First-principles data

We ran optPBE-vdW on La2PSe [P4/mmm] (with the lattice vectors of La2AsSe) and found that its average DOS within approximately ±0.2 eV of the Fermi level is 0.445 states/eV per atom, its mean magnitude of the group velocity on the Fermi surface is 5.867 10⁵ m/s, its orientationally averaged unscreened plasma frequency is 3.817 eV, its intraband plasma energy for polarisation parallel to the basal plane is 3.807 eV, its ħω_p,c is 3.837 eV and its directionally averaged resistivity–mean free path product is 21.21 10⁻¹⁶ Ω m².